Computed values

Within DFT-PBEsol, InGaSbAs (P3m1) is found to have a unit cell volume of 114.2 Å³ and a number of atoms in the cell of 4.

Within DFT-r2SCAN, Th2N2Te (P-3m1, No. 164) is found to have a unit-cell volume (Z = 1) of 110.1 Å³.

SiSn (F-43m, No. 216) was studied in PET-OMat-S (machine-learned potential), where its cell volume equals 223.8 Å³ and its number of formula units Z equals 4.

CdHfN2 (R-3m, No. 166) was studied in DFT-r2SCAN, where its unit cell volume (hexagonal axes) equals 152.0 Å³ and its number of formula units Z equals 3.

Within OFR2, MgIrRuNiC (Pmmm) is found to have a unit cell volume (5 atoms) of 61.97 Å³.

Ca2Ge3O8 (R-3m) was studied in DFT-r2SCAN, where its unit cell volume (hexagonal axes) equals 455.5 Å³, its number of formula units Z equals 3 and its volume per atom equals 11.68 Å³.

Within PET-MAD-S 1.6 (machine-learned potential), In3AlP4 (Pmmm, No. 47) is found to have a cell volume V of 163.0 Å³ and a number of formula units Z of 1.

Within DFT-PBEsol, C40 NbSi2 (P6222, No. 180) is found to have a unit cell volume (Z = 3) of 129.6 Å³.

Within DFT-r2SCAN, NbTaCo6 (P-6m2, No. 187) is found to have a unit cell volume of 93.32 Å³ and a number of formula units Z of 1.

Within DFT-HSE06, double perovskite Sr2LuNbO6 is found to have a volume of the conventional unit cell of 274.6 Å³ and a number of atoms in the cell of 20.

CaIn2P2 (P63/mmc, No. 194) was studied in SevenNet-0+D3(BJ) (machine-learned potential), where its unit cell volume equals 244.4 Å³ and its number of atoms in the cell equals 10.

Within DFT-PBE, ZrCr3N4 (Cmmm, No. 65) is found to have a conventional cell volume of 157.8 Å³ and a number of atoms in the cell of 16.

AgCl (P63mc, No. 186) was studied in DFT (LDA), where its volume of the conventional unit cell equals 96.11 Å³ and its number of formula units Z equals 2.

Within r2SCAN+rVV10, BaAgZnAlTe4 (I-4) is found to have a conventional cell volume of 503.0 Å³, a number of atoms in the cell of 16 and a volume per atom of 31.44 Å³.

Y2LaInO (P4/mmm, No. 123) was studied in DFT-PBEsol, where its unit cell volume (5 atoms) equals 112.7 Å³.

PbTe (Cmcm, No. 63) was studied in MACE-MPA-0 (machine-learned potential), where its cell volume V equals 286.3 Å³, its number of formula units Z equals 4 and its volume per atom equals 35.78 Å³.

Within DFT (LDA), CsGeO6Cl (P312) is found to have a unit cell volume of 126.7 Å³, a number of formula units Z of 1 and a volume per atom of 14.07 Å³.

FrRaBi (Pnma, No. 62) was studied in r2SCAN+rVV10, where its unit cell volume (12 atoms) equals 634.0 Å³ and its volume per atom equals 52.83 Å³.

ordered Hg0.5Mg0.5Se (P3m1, No. 156) was studied in DFT-PBEsol, where its conventional cell volume (4 atoms) equals 110.3 Å³.

Within r2SCAN+rVV10, Ti4NiAu (P4/mmm, No. 123) is found to have a unit cell volume of 93.39 Å³, a number of atoms in the cell of 6 and a volume per atom of 15.57 Å³.

Within DFT-r2SCAN, LiLa3Ge3 (Cmcm) is found to have a unit cell volume (28 atoms) of 732.8 Å³ and a volume per atom of 26.17 Å³.

Cu3Ni3Sn2 (Fmmm, No. 69) was studied in DFT (LDA), where its unit cell volume (32 atoms) equals 404.2 Å³.

Within DFT (LDA), AtBr3 (Cmc21, No. 36) is found to have a volume of the unit cell of 529.6 Å³ and a number of formula units Z of 4.

Within r2SCAN+D3(BJ), SBr3 (Cm, No. 8) is found to have a cell volume V (16 atoms) of 474.8 Å³.